Within r2SCAN, SrYRu3Si3 [P4/nmm] is found to have a density of 6.23 g cm⁻³, an atomisation energy per atom of 5.64 eV per atom and an electronic density of states at the Fermi level N(E<sub>F</sub>) of 0.46 per eV per atom.
arsenopyrite-type RuSbTe was studied in r2SCAN, where its density equals 8.69 g cm⁻³ and its atomisation energy per atom equals 4.06 eV per atom. In the lab, RuSbTe (P21/c) shows a density of 8.87 g/cm³ (arsenopyrite type, 298 K, X-ray density).